Calculated properties

beta-HgS was studied in PET-OMat-S (machine-learned potential), where its volume of the conventional unit cell (8 atoms) equals 215.8 Å³.
Within r²SCAN, W4B3 (C2/m) is found to have a unit-cell volume (14 atoms) of 161.0 Å³.
KNi2SnAs (P3m1) was studied in r²SCAN, where its cell volume (5 atoms) equals 112.1 Å³.
Li3PO4 (I-42m, No. 121) was studied in r²SCAN, where its cell volume (Z = 2) equals 153.0 Å³.
Within PBE+U, Ba2Fe6O11 (R3) is found to have a volume of the unit cell (hexagonal axes, 57 atoms) of 836.8 Å³.
Within HSE, NaSbO3 (Pm-3m, No. 221) is found to have a cell volume of 59.05 Å³ and a number of formula units Z of 1.
Y2Cu3Ga2 (C2/m) was studied in GAM, where its volume of the conventional unit cell equals 261.8 Å³, its number of formula units Z equals 2 and its volume per atom equals 18.70 Å³.
Within r2SCAN+rVV10, hydrochlorothiazide form I (C7H8ClN3O4S2) is found to have a volume of the conventional unit cell (Z = 2) of 565.0 Å³.
WCu (P4/nmm, No. 129) was studied in LDA, where its cell volume V (4 atoms) equals 53.97 Å³.
CoFe (R-3m, No. 166) was studied in EAM (force field), where its cell volume V (hexagonal axes) equals 68.24 Å³ and its number of atoms in the cell equals 6.
Within r2SCAN+rVV10, Mo2Sb3P2 (P1, No. 1) is found to have a cell volume (77 atoms) of 1673 Å³ and a volume per atom of 21.73 Å³.
Within r2SCAN+D4, (POCl3)(Cl2) (P-1, No. 2) is found to have a unit-cell volume (14 atoms) of 368.5 Å³ and a volume per atom of 26.32 Å³.
YCu4Ge2 (Cmmm, No. 65) was studied in r²SCAN, where its unit cell volume (Z = 2) equals 213.8 Å³.
Within GGA-PBEsol, HfTaWN3 (P3m1, No. 156) is found to have a unit-cell volume of 63.42 Å³ and a number of atoms in the cell of 6.
Within GGA-PBEsol, Li4SrSe2I2 (P4/mmm, No. 123) is found to have a cell volume V of 246.7 Å³ and a number of formula units Z of 1.
VW2 (P2_1/m, No. 11) was studied in PET-OMat-S (machine-learned potential), where its unit cell volume (Z = 2) equals 91.76 Å³.
MgAg7In2Sn2 (I4/mmm, No. 139) was studied in r²SCAN, where its unit cell volume equals 497.3 Å³ and its number of atoms in the cell equals 24.
Within HISS, La2CuAsS5 (Ima2) is found to have a volume of the conventional unit cell (36 atoms) of 762.4 Å³ and a volume per atom of 21.18 Å³.
Sn2Ge6Se6TeS (Imm2) was studied in GGA-PBEsol, where its unit cell volume equals 742.3 Å³, its number of formula units Z equals 2 and its volume per atom equals 23.20 Å³.
Sn2CTe2 (I4/mmm, No. 139) was studied in rev-vdW-DF2, where its cell volume (Z = 2) equals 232.0 Å³ and its volume per atom equals 23.20 Å³.
LiSb3O8 (C2/m) was studied in SevenNet-0 (machine-learned potential), where its unit-cell volume equals 351.6 Å³ and its number of atoms in the cell equals 24.
ScCuIn (P-62m) was studied in r²SCAN, where its unit cell volume equals 165.7 Å³ and its number of formula units Z equals 3.
Within MS1, MoCo2Ni (P4/mmm, No. 123) is found to have a unit cell volume of 45.08 Å³ and a number of atoms in the cell of 4.
LiH2N (Pccn, No. 56) was studied in vdW-DF-C09, where its volume of the conventional unit cell equals 117.0 Å³, its number of atoms in the cell equals 16 and its volume per atom equals 7.312 Å³.